Cu2Pt8Co in No. 12 was studied in r2SCAN, where its ρλ along the worst axis equals 16.8 ×10⁻¹⁶ Ω m² and its spin polarization P of the electric current equals 6 %.